First-principles data

crystal; space group; functional; remark; result
C₃Cr₆N; R3, #146; r2SCAN; -; "ΔE_hull 110 meV/atom; energy of cohesion 4.92 eV/atom; Fermi-level density of states 0.50 per eV per atom; Sommerfeld parameter γ from the bare DOS at E_F 11.8 mJ/(mol K²); ρ_calc 6.15 g/cm^3"
a-Si-Mg-O-N (cation ratio Si:Mg = 70:30, N/(N+O) = 0.6); -; r2SCAN+rVV10; a learned potential made the glass; "phonon entropy at room temperature 1.49 k_B per atom; E_ZPE 101 meV/atom"
Sc3Au4Ga2; C2/m; r2SCAN; -; "ΔE_hull 52 meV/atom; energy of cohesion 4.27 eV/atom; Fermi-level density of states 0.42 per eV per atom; Sommerfeld parameter γ from the bare DOS at E_F 8.91 mJ/(mol K²); ρ_calc 10.66 g/cm^3; SOC-corrected formation energy -0.809 eV/atom"
Y₃CuGa₁₂ intermetallic; P4/mmm, #123; r2SCAN; -; "ΔE_hull 97 meV/atom; energy of cohesion 3.52 eV/atom; Fermi-level density of states 0.28 per eV per atom; Sommerfeld parameter γ from the bare DOS at E_F 10.7 mJ/(mol K²); ρ_calc 6.62 g/cm^3"
GePd₄Si; P4/mmm, #123; PBEsol+DMFT; -; electronic specific heat coefficient C_el/T 5.034 mJ/(mol K²)
ZrV₂Al₅ intermetallic; I4/mmm, #139; r2SCAN; -; "ΔE_hull 51 meV/atom; energy of cohesion 4.52 eV/atom; Fermi-level density of states 0.57 per eV per atom; Sommerfeld parameter γ from the bare DOS at E_F 10.80 mJ/(mol K²); ρ_calc 4.33 g/cm^3"
strontium lanthanum rhodium arsenide (SrLa₂Rh₄As₄); Pmmm, #47; r2SCAN; -; "ΔE_hull 30 meV/atom; energy of cohesion 5.00 eV/atom; Fermi-level density of states 0.45 per eV per atom; Sommerfeld parameter γ from the bare DOS at E_F 11.6 mJ/(mol K²); ρ_calc 7.93 g/cm^3"
zirconium phosphite (Zr(HPO3)2); P3̄, #147; r2SCAN+rVV10; -; "C_V,m at 50 K 32 J/(mol K); C_V,m at 100 K 70 J/(mol K); C_V,m at 200 K 124 J/(mol K); C_V,m at 298 K 158 J/(mol K); C_V,m at 600 K 217 J/(mol K); C_V,m at 1000 K 246 J/(mol K)"
Fe₂Rh₅Ir₅ intermetallic; P1̄, #2; r2SCAN; -; "ΔE_hull 29 meV/atom; energy of cohesion 6.08 eV/atom; Fermi-level density of states 0.95 per eV per atom; Sommerfeld parameter γ from the bare DOS at E_F 26.9 mJ/(mol K²); ρ_calc 16 g/cm^3; SOC-corrected formation energy -0.078 eV/atom"
Zr₄VMo₅Ir₂ intermetallic; Amm2, #38; PBEsol+DMFT; -; electronic specific heat coefficient C_el/T 26.68 mJ/(mol K²)
tungsten manganese boride (W₂MnB₂); P4/mbm, #127; r2SCAN; -; "ΔE_hull 0.0 meV/atom; energy of cohesion 6.74 eV/atom; Fermi-level density of states 0.33 per eV per atom; Sommerfeld parameter γ from the bare DOS at E_F 3.85 mJ/(mol K²); ρ_calc 13.91 g/cm^3; SOC-corrected formation energy -0.413 eV/atom"
amorphous Zr55Cu30Al10Ni5; -; r2SCAN; a learned potential made the glass; "DOS(E_F) 0.85 per eV per atom; noninteracting Sommerfeld coefficient 2.4 ×10⁻⁴ k_B/K per atom"